Computed values

crystal, symmetry, system, functional, "minimum of the magnetic-ion character at the VBM and at the CBM (DMFT, 0 if gapless or if the gap is set by a wide band) [%]", electronic heat capacity coefficient by DMFT [mJ/(mol K²)]
AlMn3C, "Pm-3m, no. 221", "double counting: fixed, bands: r2scan, kelvin: 600", r2SCAN+DMFT at 600 K with a fixed double counting, 0.00, 53.5
SnTiSb, "Fddd, no. 70", -, PBEsol+DMFT at 600 K with a fixed double counting, 0.00, 5.28
SnInV4Nb2, "P4/mmm, no. 123", "double counting: fixed, bands: pbesol, kelvin: 600", PBEsol+DMFT at 600 K with a fixed double counting, 0.00, 54.4
L12 TiNi3, Pm-3m, -, PBEsol+DMFT at 600 K with a fixed double counting, 0.00, 3.6
GaVTi2, "P4/mmm, no. 123", -, PBEsol+DMFT at 600 K with a fixed double counting, 0.00, 38.4
L11 NiCu, R-3m, -, r2SCAN+DMFT at 600 K with a fixed double counting, 0.00, 5.88
Mn4TiHf, "R3m, no. 160", "double counting: fixed, bands: pbesol, kelvin: 600", PBEsol+DMFT at 600 K with a fixed double counting, 0.00, 74.4
titanium tin carbide MAX phase (Ti2SnC), "P6_3/mmc, no. 194", -, PBEsol+DMFT at 600 K with a fixed double counting, 0.00, 4.660
FeGaGe, Fddd, -, r2SCAN+DMFT at 600 K with a fixed double counting, 0.00, 27.6
In5Rh2Co8Ti5, "I4/mmm, no. 139", -, r2SCAN+DMFT at 600 K with a fixed double counting, 0.00, 104
Zn4TiZr, "F-43m, no. 216", "double counting: fixed, bands: r2scan, kelvin: 600", r2SCAN+DMFT at 600 K with a fixed double counting, 0.00, 31.2
Fe5B6, "Cmmm, no. 65", -, PBEsol+DMFT at 600 K with a fixed double counting, 0.00, 98